Task: estimate the HSE06 with r²SCAN's spin-orbit shift result for InSe on SnS2.
Answer: calculated Eg(bottom layer) 2.46 eV and calculated Eg(top layer) 2.39 eV

Task: estimate the HSE06 with r²SCAN's spin-orbit shift result for the 2D heterostructure SrFI/SiH.
Answer: calculated Eg(bottom layer) 2.91 eV and calculated Eg(top layer) 5.42 eV

Q: What does HSE06 with r²SCAN's spin-orbit shift give for the 2D heterostructure HfSSe/PtTeS?
A: The calculated Eg(bottom layer) is 1.230 eV and the calculated Eg(top layer) is 1.411 eV.

Q: What does HSE06 with r²SCAN's spin-orbit shift give for the 2D heterostructure HfSeS/ZrSeS?
A: The calculated Eg(bottom layer) is 1.376 eV and the calculated Eg(top layer) is 1.411 eV.

Task: estimate the HSE06 with r²SCAN's spin-orbit shift result for the 2D heterostructure InOBr/TiNBr.
Answer: calculated Eg(bottom layer) 1.60 eV and calculated Eg(top layer) 3.65 eV

Task: estimate the HSE06 with r²SCAN's spin-orbit shift result for the 2D heterostructure WSeTe/MoSe2.
Answer: calculated Eg(bottom layer) 1.79 eV and calculated Eg(top layer) 1.49 eV

Task: estimate the HSE06 with r²SCAN's spin-orbit shift result for the 2D heterostructure Mo0.25W0.75Te2/WSe2.
Answer: calculated Eg(bottom layer) 1.72 eV and calculated Eg(top layer) 1.22 eV

Q: What does HSE06 with r²SCAN's spin-orbit shift give for the 2D heterostructure WSeS/HfNBr?
A: The calculated Eg(bottom layer) is 2.97 eV and the calculated Eg(top layer) is 1.90 eV.